Calculated properties

OFR2 predicts that VMn3Se6 (space group R-3) (remark: another spin order may be lower) has a total spin moment of 14.0 μB per formula unit.

r²SCAN+rVV10 gives Ge2HoNaTe4 (space group R3m, #160) (remark: 4f moments left out) a total spin moment of 0.00 μB per formula unit.